Calculations on In$_{3}$CsO$_{5}$ [Pnma] with DFT (r2SCAN) yield an energy above hull of 0.0 meV/atom, a cohesive energy of 4.25 eV/atom and a density of 6.56 g/cm³.

With r²SCAN+rVV10 with HSE06 band edges, we obtain for Pt vacancy in PtS2 [R-3m] (in the growth that favours it most) a formation energy with Fermi level in mid gap of 2.86 eV.